DFT results

Within rev-vdW-DF2, hexagonal Pt$_{2}$GaSe$_{2}$ (P6$_{3}$/mmc) is found to have a volume per atom of 19.0 Å³ per atom.

TiNiIrPt (Pmmm) was studied in DFT (r2SCAN), where its Im ε$_{inter}$ at ħω = 0.5 eV equals 21, its Im ε$_{inter}$ at ħω = 0.75 eV equals 26, its Im ε$_{inter}$ at ħω = 1 eV equals 29, its Im ε$_{inter}$ at ħω = 1.25 eV equals 35, its Im ε$_{inter}$ at ħω = 1.5 eV equals 39 and its Im ε$_{inter}$ at ħω = 2 eV equals 51.

Within DFT (r2SCAN), tetragonal Ba$_{2}$CuZn$_{4}$Ga$_{3}$ (P$\bar{4}$m2) is found to have a lightness in the CIE L*a*b* color space of 80, a CIELAB red-green coordinate a* of 2, a CIELAB b* (+ yellow, − blue) of 5 and a chroma (C*$_{ab}$) of 5.

PtAg2 (P-3m1) was studied in DFT (r2SCAN), where its unscreened Drude plasma energy equals 7.13 eV, its lowest unscreened intraband plasma energy over electric-field directions equals 5.81 eV, its LSPR quality factor −ε′/ε″ (λ = 633 nm) equals 0.78, its absorptance averaged over the solar spectrum in the opaque limit equals 28 %, its visible light transmittance of a 10 nm film equals 33 % and its absorptive part ε$_{2}$ of the interband dielectric function averaged from 800 to 2500 nm equals 29.

monoclinic ZnGa$_{2}$O$_{2}$ (P2$_{1}$/c) was studied in DFT (r2SCAN), where its volume per atom equals 14.4 Å³ per atom.

Holes in monoclinic Ag$_{2}$SeO$_{3}$ (P2$_{1}$/c) was studied in HSE06 + spin-orbit coupling, where its thermopower at room temperature for a doping level of 1e+18 cm⁻³ equals 734 μV/K, its thermopower at room temperature for a doping level of 1e+19 cm⁻³ equals 535 μV/K, its thermopower at room temperature for a doping level of 1e+20 cm⁻³ equals 338 μV/K and its thermopower at room temperature for a doping level of 1e+21 cm⁻³ equals 148 μV/K.

Within r2SCAN+rVV10, tetragonal SnSe (I4/m) (300 K) is found to have a median speed of the phonons responsible for heat conduction along the hardest heat-flow direction of 1.0 km s⁻¹ and a median τ of heat-carrying phonons along the direction of lowest κ of 9.7 ps.

Within r2SCAN+rVV10, monoclinic BaCaTe$_{2}$ (C2/m) is found to have a C44 of 19.1 GPa, a C55 of 24.1 GPa, a C66 of 31.7 GPa, a C15 of -4.8 GPa, a C25 of -8.0 GPa and a C35 of 11.1 GPa.

monoclinic Ag$_{4}$Se (P2$_{1}$/m) was studied in r2SCAN+rVV10, where its net magnetization equals 0.00 μB/atom.

monoclinic CeAm$_{5}$N$_{6}$ (C2/m) was studied in DFT (r2SCAN), where its magnitude of the Ce spin magnetic moment with spin-orbit coupling equals 0.47 Bohr magnetons, its magnitude of the Am spin magnetic moment with spin-orbit coupling equals 5.41 Bohr magnetons, its magnitude of the N spin magnetic moment with spin-orbit coupling equals 0.27 Bohr magnetons and its net spin moment μ$_{S}$ from a spin-orbit calculation equals 30.16 μB per formula unit.

Within DFT (PBEsol), monoclinic LaHS$_{2}$ (P2$_{1}$/m) is found to have a wavenumber of the lowest-lying optical phonon at the Brillouin zone centre (negative if imaginary) of -147.9 cm⁻¹, a ⟨ε$_{∞}$⟩ of 5.788 and a directionally averaged long-wavelength refractive index of 2.406.

As on S's site in YPS (Pnma) (site 4c at 0.49 0.25 0.69) was studied in r2SCAN with HSE06 band edges, where its E$_{ZPL}$ (hole capture, initial charge -1) equals 0.58 eV, its lattice relaxation energy for hole capture by the -1 charge state equals 0.29 eV, its mean phonon energy of the q → q + 1 hole-capture transition with q = -1 equals 18 meV, its Huang–Rhys factor S (lower bound, hole capture, q = -1) equals 15.9 and its classical hole capture barrier from the configuration coordinate diagram (initial charge -1) equals 0.07 eV.